First-principles data

RhAsS (Pca21) | r²SCAN (remark: signs depend on the cell's orientation) | r33 0.32 pm/V | r42 0.24 pm/V | r23 0.22 pm/V | r13 -0.04 pm/V | r51 -0.03 pm/V